{"formula": "monoclinic Cs₂ThI₈", "sg": "C2/m", "xc": "r2SCAN+rVV10", "energy above the hull (EAH) [meV per atom]": 67, "cohesion energy [eV per atom]": 3.05, "crystal density [g/cc]": 4.54, "formation energy E_f calculated with spin–orbit coupling (SOC) [eV per atom]": -1.263}
{"formula": "monoclinic BaGeS₃", "sg": "P2₁/c", "xc": "r2SCAN+rVV10", "energy above the hull (EAH) [meV per atom]": 37, "cohesion energy [eV per atom]": 4.42, "crystal density [g/cc]": 4.09, "experiment": "BaGeS3 (orthorhombic): density 3.8 g/cm³"}
{"formula": "monoclinic KBaCuBr₄", "sg": "P2₁/m", "xc": "r2SCAN+rVV10", "energy above the hull (EAH) [meV per atom]": 29, "cohesion energy [eV per atom]": 3.62, "crystal density [g/cc]": 4.28}
{"formula": "monoclinic Na₂MgSn₂Se₆", "sg": "C2/m", "xc": "r2SCAN+rVV10", "energy above the hull (EAH) [meV per atom]": 4, "cohesion energy [eV per atom]": 3.38, "crystal density [g/cc]": 4.71, "formation energy E_f calculated with spin–orbit coupling (SOC) [eV per atom]": -0.906}
{"formula": "monoclinic K₃Er(SO₄)₃", "sg": "Pc", "xc": "r²SCAN", "remark": "4f levels left out", "energy above the hull (EAH) [meV per atom]": 0.0, "crystal density [g/cc]": 3.37}
{"formula": "trigonal BaBePH", "sg": "P3m1", "xc": "r²SCAN", "energy above the hull (EAH) [meV per atom]": 0.0, "cohesion energy [eV per atom]": 3.70, "crystal density [g/cc]": 4.25}
{"formula": "triclinic V₂O₃ (divanadium trioxide)", "sg": "P-1", "xc": "r2SCAN+U", "energy above the hull (EAH) [meV per atom]": 62, "crystal density [g/cc]": 4.65, "experiment": "V2O3 (corundum, R-3c): density 4.87 g/cm³ (given as specific gravity)"}
{"formula": "monoclinic SrAg₂SnSe₂S₂", "sg": "C2", "xc": "r2SCAN+rVV10", "energy above the hull (EAH) [meV per atom]": 25, "cohesion energy [eV per atom]": 3.75, "crystal density [g/cc]": 5.36, "formation energy E_f calculated with spin–orbit coupling (SOC) [eV per atom]": -0.833}
{"formula": "triclinic BaCrSn₂Cl₈", "sg": "P-1", "xc": "r2SCAN+U+rVV10", "energy above the hull (EAH) [meV per atom]": 84, "crystal density [g/cc]": 3.36, "formation energy E_f calculated with spin–orbit coupling (SOC) [eV per atom]": -1.558}
{"formula": "CeCu4Hg", "sg": "F-43m", "xc": "r²SCAN", "energy above the hull (EAH) [meV per atom]": 14, "cohesion energy [eV per atom]": 3.51, "crystal density [g/cc]": 10.5, "formation energy E_f calculated with spin–orbit coupling (SOC) [eV per atom]": -0.200}
{"formula": "GeTeSe", "sg": "P1", "xc": "r2SCAN+rVV10", "energy above the hull (EAH) [meV per atom]": 72, "cohesion energy [eV per atom]": 3.19, "crystal density [g/cc]": 4.99, "formation energy E_f calculated with spin–orbit coupling (SOC) [eV per atom]": -0.101, "experiment": "GeTeSe (β): density 5.2 g/cm³ (after shock compression)"}
{"formula": "monoclinic TlSrPO₄", "sg": "P2₁/m", "xc": "r2SCAN+rVV10", "energy above the hull (EAH) [meV per atom]": 84, "cohesion energy [eV per atom]": 5.31, "crystal density [g/cc]": 5.39, "formation energy E_f calculated with spin–orbit coupling (SOC) [eV per atom]": -2.535}
{"formula": "orthorhombic (NH₄)₂Mg₃(SO₄)₃(OH)₂·2H₂O", "sg": "Cmc2₁", "xc": "r2SCAN+rVV10", "energy above the hull (EAH) [meV per atom]": 0.0, "cohesion energy [eV per atom]": 4.19, "crystal density [g/cc]": 2.37}
{"formula": "monoclinic (ClO₂)SbF₆", "sg": "P2/c", "xc": "r2SCAN+rVV10", "energy above the hull (EAH) [meV per atom]": 0.0, "cohesion energy [eV per atom]": 3.17, "crystal density [g/cc]": 3.62, "formation energy E_f calculated with spin–orbit coupling (SOC) [eV per atom]": -1.654}
{"formula": "BaCaCo2F8", "sg": "P-1", "xc": "r2SCAN+U", "energy above the hull (EAH) [meV per atom]": 82, "crystal density [g/cc]": 4.20}
{"formula": "C6H8N2O2S", "sg": "P-1", "xc": "r2SCAN+rVV10", "energy above the hull (EAH) [meV per atom]": 224, "cohesion energy [eV per atom]": 4.63, "crystal density [g/cc]": 1.63}
{"formula": "trigonal CsLiReCl₆", "sg": "P312", "xc": "r2SCAN+rVV10", "energy above the hull (EAH) [meV per atom]": 45, "cohesion energy [eV per atom]": 3.57, "crystal density [g/cc]": 3.30, "formation energy E_f calculated with spin–orbit coupling (SOC) [eV per atom]": -1.528}
{"formula": "K4MgW3O12", "sg": "P-1", "xc": "r²SCAN", "energy above the hull (EAH) [meV per atom]": 4, "cohesion energy [eV per atom]": 5.61, "crystal density [g/cc]": 4.36, "formation energy E_f calculated with spin–orbit coupling (SOC) [eV per atom]": -2.446}
{"formula": "trigonal TlCaBiI₆", "sg": "P312", "xc": "r2SCAN+rVV10", "energy above the hull (EAH) [meV per atom]": 32, "cohesion energy [eV per atom]": 2.74, "crystal density [g/cc]": 5.06, "formation energy E_f calculated with spin–orbit coupling (SOC) [eV per atom]": -0.915}
{"formula": "trigonal AcZnPuO₆", "sg": "P312", "xc": "r²SCAN", "energy above the hull (EAH) [meV per atom]": 49, "cohesion energy [eV per atom]": 5.41, "crystal density [g/cc]": 7.73, "formation energy E_f calculated with spin–orbit coupling (SOC) [eV per atom]": -2.670}
{"formula": "trigonal BaPdIrO₆", "sg": "P312", "xc": "r²SCAN", "energy above the hull (EAH) [meV per atom]": 11, "cohesion energy [eV per atom]": 4.62, "crystal density [g/cc]": 6.47, "formation energy E_f calculated with spin–orbit coupling (SOC) [eV per atom]": -1.264}
{"formula": "orthorhombic SrAl₂Te₂Se₂", "sg": "Cccm", "xc": "r2SCAN+rVV10", "energy above the hull (EAH) [meV per atom]": 27, "cohesion energy [eV per atom]": 4.04, "crystal density [g/cc]": 4.37, "formation energy E_f calculated with spin–orbit coupling (SOC) [eV per atom]": -1.200}
{"formula": "orthorhombic C₃H₂N₆O₂", "sg": "P2₁2₁2₁", "xc": "r2SCAN+rVV10", "energy above the hull (EAH) [meV per atom]": 635, "cohesion energy [eV per atom]": 4.61, "crystal density [g/cc]": 1.83}
{"formula": "monoclinic Rb₃Np₂PuS₆", "sg": "C2/m", "xc": "r2SCAN+rVV10", "energy above the hull (EAH) [meV per atom]": 0.0, "cohesion energy [eV per atom]": 4.81, "crystal density [g/cc]": 5.67, "formation energy E_f calculated with spin–orbit coupling (SOC) [eV per atom]": -1.898}